Calculated properties

* AgCd2InS2Se2 in Fmm2, No. 42: PET-OMat-S+D3(BJ) (machine-learned potential) (remark: without LO-TO splitting) top zone-centre optical mode 295 cm⁻¹
* Sn2O(CN2) in Pccn, Mn on Sn's site, in equilibrium with the phases into which the crystal would decompose: r²SCAN with HSE06 band edges ΔEf(q = -1) with the Fermi energy at the VBM 2.44 eV